DFT results

crystal  symmetry  system  method  remark  result
Bi₅HfLa₃  P6₃/mcm  Y as a dilute alloying solute  r2SCAN+rVV10  it replaces La  ΔH_soln (at solute saturation) 0.25 eV; volume change of the host lattice -5.7 Å³ per solute atom
PdPtAgSb  F-43m  -  r²SCAN  -  CIE L* 72; a* value -10; b* -9; colour coordinate C* (CIELAB) 14